Simulation summary

Formula; Symmetry; Functional; Remark; Net magnetic moment [μB per formula unit]
ReLi2O3; R-3c, rhombohedral; r²SCAN; not the ground state; 2.99
In2AgCoNi2; Amm2, orthorhombic; BEEF-vdW; another spin order may be lower; 2.12
Ti3FeRbO8; Cm, monoclinic; r2SCAN+U; -; 0.00
YNaP2O7; P21, monoclinic; r²SCAN; -; 0.00
TaTiFe4; F-43m; r²SCAN; doubtful; 7.15
Ni4Co3Mn3; P4mm, tetragonal; SCAN; another spin order may be lower; 18.73
USc4N5; I4/mmm, tetragonal; r²SCAN; -; 0.00
Sn3Ni20B6; Fm-3m, cubic; r²SCAN; -; 0.00